{"formula": "HfS", "sg": "P63/mmc, #194", "xc": "AM05", "density of states within about 0.4 eV of the Fermi level [states/eV per atom]": 0.341}
{"formula": "La3AuSnSe7", "sg": "P63, #173", "xc": "r2SCAN+rVV10", "mean Bader basin volume (La) [Å³]": 21.7, "mean Bader basin volume (Au) [Å³]": 22.3, "mean Bader basin volume (Sn) [Å³]": 18.9, "mean Bader basin volume (Se) [Å³]": 30.2}
{"formula": "Ba2Cu(OH)6", "sg": "P21/c, #14", "xc": "r2SCAN+U", "mean spins with what they induce (Cu) [μB]": 1}
{"formula": "PbGe2F6", "sg": "C2/m, #12", "xc": "r2SCAN meta-GGA", "volume [Å³/atom]": 17}